C2Cl4N3P [No. 63]
functional: rVV10
volume of the unit cell: 760.4 Å³
number of formula units Z: 4

Lu5ScTaO12 [No. 1]
functional: r2SCAN
volume of the conventional unit cell (Z = 1): 237.8 Å³